Computed values

When the point defect V_In[0] (site 1 of 3) in triclinic In3AlAs2Sb2 in P1, No. 1 (32-atom supercell) is calculated with DFT (r2SCAN), the average displacement of first-nearest-neighbor atoms away from the defect site is -0.357 angstrom and the largest displacement of a host atom is 0.489 angstrom.
When tetragonal Sc3Pd2 intermetallic in P4/mbm, No. 127 is calculated with DFT (r2SCAN), the C11 is 113 GPa, the C12 is 101 GPa, the C13 is 90.8 GPa, the C33 is 107 GPa, the C44 is 31.9 GPa and the C66 is 17.5 GPa.